First-principles data

1. monoclinic GeSi2Te5 (space group #14), compare: mixture: BEEF-vdW (remark: relaxed again to an a axis 6% longer than its try's) DFT formation energy E_form (BEEF-vdW) -0.045 eV/atom, σ(ΔEf) over the BEEF-vdW ensemble 0.066 eV/atom, spread of ΔE = E − E(competing-phase mixture) 13 meV per atom, fraction of ensemble samples in which its formation from the competing phases is energetically favourable 14 %